With r²SCAN, we obtain for Pr5C2Cl9 [P-1, no. 2] an average Bader volume of Pr of 20.4 Å3, an average Bader volume of C of 14.9 Å3 and an average Bader volume of Cl of 28.6 Å3.
Calculations on amorphous 58.1CaO·27.1Al2O3·7.9SiO2·6.9MgO with r2SCAN+rVV10 (remark: a learned potential made the glass) yield a material density of 2.91 g/cm³.
Calculations on Ta2NiAl3 [P63/mmc, no. 194] (pressure: 20 GPa) with r²SCAN yield an intrinsic resistivity at 300 K of 12.2 uOhm cm.
Calculations on Ta2O5 [Pmmn] (at 600 K) with r²SCAN yield a median mean free path of heat-carrying phonons of 5.7 nm, a median speed of heat-carrying phonons of 4.1 km s⁻¹ and a median τ_ph (heat carriers) of 1.5 ps.